{"formula": "TmZr3", "sg": "Pm-3m", "xc": "r2SCAN meta-GGA", "conventional cell volume [Å³]": 98.20, "number of atoms in the cell": 4}
{"formula": "SrI2 (strontium diiodide)", "sg": "R-3m", "xc": "DFT-LDA", "cell volume (hexagonal axes) [Å³]": 756.1, "number of formula units Z": 6}